formula & space group & method & remark & result \\
\hline
Rb3SbO4 & I-42m & DFT-r2SCAN & - & magnetic moment per formula unit 0.00 μB \\
lithium zinc manganese fluoride Li2ZnMnF6 & R3 & DFT-r2SCAN & the magnetic order is undecided & magnetic moment 0.00 μB/formula unit \\